First-principles data

r2SCAN+rVV10 predicts that C3H10CaCl2N2O4 in P-1, no. 2 has an electron mass (along c) of 4.8 m_e, an electron mass (at 16° from the normal to the bc plane) of 7.9 m_e and an electron mass (at 17° from the normal to the ac plane) of 35 m_e. r2SCAN+rVV10 predicts that C10H18MnN2O8 in P2_1/c, no. 14 has an elastic constant (C11) of 31.9 GPa, an elastic constant (C12) of 11.5 GPa, an elastic constant (C13) of 16.8 GPa, an elastic constant (C22) of 28.8 GPa, an elastic constant (C23) of 12.6 GPa and an elastic constant (C33) of 35.9 GPa. r2SCAN+rVV10 gives a (10-1) slab of Ac1 La1 N2 in Cm, no. 8 a surface semilocal ionisation energy of 2.43 eV and a surface semilocal electron affinity of 1.56 eV. DFT (r2SCAN) predicts that In1 Pd2 Zr3 in P4/mmm, no. 123 has a resistivity times mean free path along worst axis of 18.1 ×10⁻¹⁶ Ω m². r2SCAN+rVV10 predicts that Tl3BiI4Br2 in C2 has a mean Bader basin volume (Tl) of 33.3 Å³, a mean Bader basin volume (Bi) of 23.9 Å³, a mean Bader basin volume (I) of 50.3 Å³ and a mean Bader basin volume (Br) of 40.0 Å³. r2SCAN+rVV10 predicts that Cr1 S3 Tl2 in C2/c, no. 15 has an electron mass (at 4° from c) of 0.84 m_e, an electron mass (along b) of 3.1 m_e and an electron mass (at 4° from the normal to the bc plane) of 6.7 m_e. DFT (r2SCAN) predicts that Ba3 F8 Sr1 in I4/mmm, no. 139 (for T = 300 K) has a cubic forces at classical thermal displacements percent of harmonic of 23, a four phonon percent of heat carrying phonons scattering of 7 and a tunnelling percent of conductivity of 6. r2SCAN+SOC gives Fe1 Ga2 Ni1 Rh4 in P4/mmm, no. 123 a spin magnetisation of 0.71 T. DFT (r2SCAN) gives a neutral Al vacancy in YAlO3 in Pnma (Al-rich) a unrelaxed formation energy of 14.35 eV and a change of net moment of 1 μB. r2SCAN+SOC gives Al2 Co1 Fe1 in Pmma, no. 51 a magnetic anisotropy constant of 0.78 MJ/m³ and a magnetic anisotropy energy of 0.12 meV per magnetic atom. DFT (r2SCAN) gives Al6 Ga2 Hf1 in C2/m, no. 12 a states at Fermi level with spin-orbit coupling of 0.35 per eV per atom. SCAN predicts that W_Mo in Mo2 Rh1 Ta3 in P4/mmm, no. 123 (on 1 of 8 sublattice sites) (remark: doubtful: it includes the strain energy of another functional's geometry) has a substitution energy of 0.26 eV. DFT (r2SCAN) gives In1 Pd7 Si2 in I4/mmm, no. 139 an electrons per atom (filled shells, Si 3p) of 2.7 and a band centre from the Fermi level (filled shells, Si 3p) of -4.59 eV. r2SCAN+rVV10 gives Cs1 Fe1 Sc1 Te3 in P2_1/m, no. 11 an electron mass (along b) of 2.0 m_e and an electron mass (at 7° from [101]) of 14 m_e. r2SCAN+SOC predicts that conduction-band electrons in epsilon-Ag2V4O11 (remark: The undoped crystal's own electrons and holes change the coefficient by 10 μV/K or more up to 10¹⁸ per cm³ at 600 K and up to 10¹⁹ at 900 K, and the second set's often at heavier doping and lower temperature too. Those values hang on the gap, and on giving electrons and holes the same relaxation time. r2SCAN usually makes a gap too narrow. HSE06 gives these bands a gap of 1.87 eV) has a Seebeck coefficient at 300 K (doping 1e+18 per cm³) of -639 μV/K, a Seebeck coefficient at 300 K (doping 1e+19 per cm³) of -441 μV/K, a Seebeck coefficient at 300 K (doping 1e+20 per cm³) of -246 μV/K and a Seebeck coefficient at 300 K (doping 1e+21 per cm³) of -66 μV/K. r2SCAN+rVV10 shifted to the HSE06 gap gives Cl5 La2 in P2_1/m, no. 11 a computed onset above band gap of 0.12 eV, an onset of direct absorption at 10 per μm of 1.70 eV, a direct absorption at 589 nm of 5.8 per μm and an efficiency of an ideal solar cell 0.5 μm thick by direct absorption of 28.7 %.